With hybrid DFT (HSE06), we obtain for cubic RbTaO₃ a computed least direct gap of 3.93 eV, a density of 8.00 g/cm³ and an energy above competing phases of 63 meV/atom.
With DFT (PBE), we obtain for Ta(BO₃)(TeO₃) in P3 a volume of 13.7 Å³ per atom.
Calculations on zinc substituting for aluminum in LaYAlGaO₆ in R3 (substitution level 1/4) with DFT (r2SCAN) (remark: doubtful: it includes the strain energy of another functional's geometry) yield a substitution energy of 6.60 eV.
Calculations on In₄As₂Se₃ in Imm2 with hybrid DFT (HSE06) yield a computed band gap of 0.92 eV.
With DFT (PBEsol), we obtain for B2 MgY (under uniaxial strain of +2.4% in the [110] direction) a lowest optical phonon at the zone centre (negative if imaginary) of 219.2 cm⁻¹ and an electrons' mean free path at 300 K of 2.719 nm.
Calculations on LiZrSe₂ in P3̄m1 with r²SCAN+rVV10, for the best-conducting or the mean polarisation yield a photon energy at which transitions between bands give an ε2 of 1 for the best-conducting or the mean polarisation of 0.56 eV and an energy of the lowest plasmon for the best-conducting or the mean polarisation of 1.59 eV.
Calculations on Rb₂Mo₇O₂₂ in P1 with DFT (r2SCAN) yield an energy of formation of -2.10 eV per atom.
With PBE+D3(BJ), we obtain for B₂NP in Pmm2 a hole mass (harmonic mean over directions) of 0.547 m_e.
With PET-OMAD-S (machine-learned potential), we obtain for the (112̄0) surface of CsKPtCl₃Br₃ in R3m (thickness t = 7.5 Å) a surface energy of 0.07 J/m².
With hybrid DFT (HSE06), we obtain for CsRbSn₂O₃ in R3̄m a computed least direct gap of 1.69 eV.
With DFT (PBE), we obtain for Ba₂TiSnO₆ in P4/mmm a volume of 13.8 Å³ per atom.
Calculations on SrCaTi2O6 in Ama2 with DFT (r2SCAN) yield a change of the mean refractive index with pressure of 9.50 10⁻³ per GPa, a largest stress-optic coefficient of 23.33 per TPa, a largest acousto-optic figure of merit for longitudinal sound of 59.46 10⁻¹⁵ s³/kg and a largest Brillouin figure n⁷p²/ρv of 703.4 10⁻⁹ m² s/kg.
With G0W0 with spin-orbit coupling, we obtain for Na₂SnSb₂ in I4̄2d a computed band gap of 1.11 eV.
Calculations on hcp Re in P63/mmc with DFT (PBE) yield a lowest optical phonon at the zone centre (negative if imaginary) of 88.63 cm⁻¹.
Calculations on BaSr2Cu3P3 in P-62m with hybrid DFT (HSE06) yield a computed least direct gap of 0.76 eV.
With r²SCAN+rVV10, we obtain for CsPd₂Br₆Cl₃ in P6̄m2 a volume of 36.2 Å³ per atom.